CsIO₃ (No. 160), -0.8% isotropic strain within the (0001) plane by PBEsol (remark: doubtful: two programs disagree under PBEsol) → electron band mass 0.50 m_0
B₄CO₄ (No. 82) by PBEsol → electron band mass 0.55 m_0
CaMg₂S₃ (No. 164) by mBJ → electron band mass 0.59 m_0
C₁₂H₁₈Cl₂N₂O₂ (No. 2) by r2SCAN+rVV10 → electron band mass 3.70 m_0
YTiSbO6 (P312) by r2SCAN → electron band mass 1.20 m_0
KTl₂MgF₅ (No. 71) by r2SCAN → electron band mass 0.71 m_0
KNa₂VO₄ (No. 121) by SCAN+rVV10 → electron band mass 2.25 m_0
Ba₃CaSb₂O₉ (No. 164) by r2SCAN → electron band mass 0.33 m_0
ordered Li₄Sr₀.₅Ca₀.₅Bi₂ (No. 10) by LDA (remark: doubtful) → electron band mass 0.32 m_0
H8N2ClF (F-43m) by r2SCAN → electron band mass 0.44 m_0
alpha-Y₂NCl₃ by r2SCAN → electron band mass 1.30 m_0
K₆NiSi₂O₈ (No. 2) by r2SCAN+U → electron band mass 4.50 m_0